Calculated properties

[r2SCANh] tetragonal LiYF₄ (remark: the highest of several in any direction): zone-center LO phonon frequency = 591 cm^-1